Computed values

Sc2GaAlN4 (C2/m) / DFT-HSE06 / conventional cell volume: 160.4 Å³ / number of formula units Z: 2
trigonal Rh2Pd (P-3m1, No. 164) / PET-OMat-S (machine-learned potential) / unit cell volume (Z = 1): 43.34 Å³
Cs3Ge2S4 (C2/c) / r²SCAN+rVV10 / volume of the conventional unit cell: 1248 Å³ / number of atoms in the cell: 36
triclinic AsSe2S (P1, No. 1) / DFT-r2SCAN / unit cell volume (Z = 2): 248.5 Å³ / volume per atom: 31.06 Å³
TiVAl2 (P4/mmm) / DFT-r2SCAN / unit cell volume (Z = 1): 61.56 Å³
cubic ScAl (Fd-3m, No. 227) / rSCAN / cell volume (Z = 8): 308.7 Å³
rhombohedral Mg2Pd3Sn2 (R3m, No. 160) / r²SCAN+D3(BJ) / unit cell volume (hexagonal axes, 21 atoms): 379.1 Å³
orthorhombic TiNiGePb (Pmn2_1, No. 31) / PET-OMat-S (machine-learned potential) / volume of the conventional unit cell (Z = 2): 149.5 Å³
monoclinic Sr3EuN2Cl2 (Cm, No. 8) / DFT-r2SCAN / volume of the conventional unit cell: 361.0 Å³ / number of atoms in the cell: 16
PdWF8 (Cmcm) / r²SCAN+U+rVV10 / unit-cell volume: 600.0 Å³ / number of atoms in the cell: 40 / volume per atom: 15.00 Å³
rhombohedral In5P3As2 (R3m, No. 160) / PET-OMat-S (machine-learned potential) / unit cell volume (hexagonal axes): 830.9 Å³ / number of formula units Z: 3
hexagonal CaPtGe (P6_3/mmc, No. 194) / DFT-r2SCAN / volume of the conventional unit cell: 127.5 Å³ / number of formula units Z: 2